Computed values

[r2SCAN+U] rhombohedral Mg₂TaVO₆ in R3, #146: mean on-site interatomic force constant (IFC) for Mg = 166 N/m, mean on-site interatomic force constant (IFC) for Ta = 495 N/m, mean on-site interatomic force constant (IFC) for V = 293 N/m, mean on-site interatomic force constant (IFC) for O = 212 N/m
[r2SCAN+rVV10] rhombohedral Na₃SmBr₆ in R-3, #148: mean on-site interatomic force constant (IFC) for Na = 31 N/m, mean on-site interatomic force constant (IFC) for Sm = 138 N/m, mean on-site interatomic force constant (IFC) for Br = 49 N/m
[r²SCAN] monoclinic PbTi₂O₆ in C2/m, #12: mean on-site interatomic force constant (IFC) for Pb = 251 N/m, mean on-site interatomic force constant (IFC) for Ti = 350 N/m, mean on-site interatomic force constant (IFC) for O = 201 N/m
[r2SCAN+rVV10] orthorhombic Cs₂Te₅ in Cmcm, #63: mean on-site interatomic force constant (IFC) for Cs = 26 N/m, mean on-site interatomic force constant (IFC) for Te = 66 N/m
[r2SCAN+rVV10] Bi3InS6 in Cmc21: mean on-site interatomic force constant (IFC) for Bi = 77 N/m, mean on-site interatomic force constant (IFC) for In = 160 N/m, mean on-site interatomic force constant (IFC) for S = 92 N/m
[r2SCAN+U] monoclinic CoTi₂O₂(PO₄)₂ in P2₁/c, #14: mean on-site interatomic force constant (IFC) for Co = 183 N/m, mean on-site interatomic force constant (IFC) for Ti = 420 N/m, mean on-site interatomic force constant (IFC) for P = 988 N/m, mean on-site interatomic force constant (IFC) for O = 329 N/m
[r2SCAN+rVV10] Sr3Te2S in I4/mmm: mean on-site interatomic force constant (IFC) for Sr = 70 N/m, mean on-site interatomic force constant (IFC) for Te = 80 N/m, mean on-site interatomic force constant (IFC) for S = 50 N/m
[r²SCAN] cubic NiZr₆Cl₁₅ in Im-3m, #229: mean on-site interatomic force constant (IFC) for Ni = 181 N/m, mean on-site interatomic force constant (IFC) for Zr = 187 N/m, mean on-site interatomic force constant (IFC) for Cl = 79 N/m
[r²SCAN] Zr3O3N2 in Cm: mean on-site interatomic force constant (IFC) for Zr = 339 N/m, mean on-site interatomic force constant (IFC) for O = 192 N/m, mean on-site interatomic force constant (IFC) for N = 259 N/m
[r2SCAN+U] rhombohedral Sr₃Mn₂O₆ in R-3c, #167: mean on-site interatomic force constant (IFC) for Sr = 133 N/m, mean on-site interatomic force constant (IFC) for Mn = 288 N/m, mean on-site interatomic force constant (IFC) for O = 157 N/m
[r²SCAN] rhombohedral Al₂CO in R-3m, #166: mean on-site interatomic force constant (IFC) for Al = 274 N/m, mean on-site interatomic force constant (IFC) for C = 345 N/m, mean on-site interatomic force constant (IFC) for O = 219 N/m
[r2SCAN+U] cryolite-type Na₃VF₆: mean on-site interatomic force constant (IFC) for Na = 58 N/m, mean on-site interatomic force constant (IFC) for V = 432 N/m, mean on-site interatomic force constant (IFC) for F = 104 N/m
[r2SCAN+rVV10] tetragonal Ba₄HfAs₄ in P4₂/nmc, #137: mean on-site interatomic force constant (IFC) for Ba = 56 N/m, mean on-site interatomic force constant (IFC) for Hf = 232 N/m, mean on-site interatomic force constant (IFC) for As = 89 N/m
[r²SCAN] triclinic BaAg₂VSeS₃ in P1, #1: mean on-site interatomic force constant (IFC) for Ag = 55 N/m, mean on-site interatomic force constant (IFC) for Ba = 51 N/m, mean on-site interatomic force constant (IFC) for V = 253 N/m, mean on-site interatomic force constant (IFC) for Se = 99 N/m, mean on-site interatomic force constant (IFC) for S = 107 N/m
[r²SCAN] cubic PdAl₂ in Fm-3m, #225: mean on-site interatomic force constant (IFC) for Pd = 139 N/m, mean on-site interatomic force constant (IFC) for Al = 98 N/m